First-principles data

With r2SCAN+D3(BJ), we obtain for ordered GaSe0.5S0.5 in R3m a length of lattice vector a of 3.667 angstrom, a c-axis length of 23.64 angstrom, a density of 4.533 g/cc, a ⟨dNN⟩ of 2.392 angstrom and a mean interlayer spacing ⟨d⟩ of 7.878 angstrom.
With r2SCAN, we obtain for L12 CrNi3 a softest optical mode frequency at q = 0 (negative if unstable) of 220.3 cm^-1.
Calculations on AsFr2NaO4 in P21/m with r2SCAN yield an As 4s orbital occupancy per atom of 0.5, a centre of gravity of the occupied As 4s states with respect to the top of the valence band of -7.38 eV, an As 4p orbital occupancy per atom of 1.2, a centre of gravity of the occupied As 4p states with respect to the top of the valence band of -3.64 eV, an O 2p orbital occupancy per atom of 5.1 and a centre of gravity of the occupied O 2p states with respect to the top of the valence band of -1.40 eV.
With AM05, we obtain for an Au substitutional on Cu (Au_Cu) (next to 3 In and 6 Y) in CuInY in P31m (1 out of 9) a mean density of states in a window of roughly ±0.4 eV centred on EF of 0.481 states/eV per atom.